DFT results

Crystal  Space group  Theory  Remark  Undoped thermopower S at 600 K with relaxation time inversely proportional to the DOS [μV K⁻¹]  Undoped thermopower S at 900 K with relaxation time inversely proportional to the DOS [μV K⁻¹]
AlSiTe  R-3m  r2SCAN + SOC  The undoped crystal's own electrons and holes change the coefficient by 10 μV/K or more up to 10¹⁸ per cm³ at 900 K, and the second set's often at heavier doping and lower temperature too. Those values hang on the gap, and on giving electrons and holes the same relaxation time. r2SCAN usually makes a gap too narrow. HSE06 gives these bands a gap of 1.44 eV  846  565